First-principles data

| crystal | symmetry | system | method | Ba surface-atom displacement along the outward normal, referenced to the slab center [angstrom] |
|---|---|---|---|---|
| BaSi | Cmcm | (110) surface, ending in Ba over Si | DFT-r2SCAN | 0.03 |